Calculated properties

Crystal & Space group & System & Functional & Result \\
\hline
PdAgP & F$\bar{4}$3m & - & HSE12s & DOS within ~0.2 eV of E$_{F}$ 0.428 states/eV per atom; average Fermi velocity 9.272 10⁵ m/s \\
TaRuCa$_{2}$O$_{6}$ & C2/m & - & r²SCAN & DOS within ~0.2 eV of E$_{F}$ 0.224 states/eV per atom; degree of spin polarisation around E$_{F}$ -99.55 %; largest local spin magnetic moment μ$_{spin}$ 0.808 μ_B \\
NiCo$_{2}$ZrSi$_{5}$ & P3m1 & - & OFR2 & DOS within ~0.2 eV of E$_{F}$ 0.399 states/eV per atom \\
Pd$_{2}$ZrP$_{2}$ & P$\bar{3}$m1 & - & r²SCAN & DOS within ~0.2 eV of E$_{F}$ 0.621 states/eV per atom; polarization-averaged intraband plasma energy 5.766 eV; basal-plane Drude plasma energy ħω_p 5.541 eV; bare c-axis plasma frequency ω$_{p}$,c 6.192 eV; ρ$_{0λ}$ averaged over transport directions 9.081 10⁻¹⁶ Ω m²; basal-plane resistivity scaling figure of merit (ρ$_{0λ}$) 9.746 10⁻¹⁶ Ω m² \\
InAl4P3Bi2 & R3m & on the lattice of InAl4P3Sb2 & PBEsol & DOS within ~0.2 eV of E$_{F}$ 0.093 states/eV per atom \\
K2CdSnBi2 & P3m1 & on the lattice of K2PbSnBi2 & optB86b-vdW & DOS within ~0.2 eV of E$_{F}$ 0.317 states/eV per atom \\
TaZr$_{5}$SiC$_{3}$ & P3m1 & constrained to the Ti$_{5}$TaSiC$_{3}$ lattice & r²SCAN & DOS within ~0.2 eV of E$_{F}$ 0.436 states/eV per atom \\
AlGaHgSc & Pmmm & - & PBEsol & DOS within ~0.2 eV of E$_{F}$ 0.337 states/eV per atom; average Fermi velocity 7.590 10⁵ m/s; Voigt–Reuss–Hill shear modulus 50.24 GPa; E$_{Hill}$ 126.6 GPa; Poisson's ratio (Voigt–Reuss–Hill average) 0.260; longitudinal acoustic velocity (polycrystalline average) 4.431 km s⁻¹ \\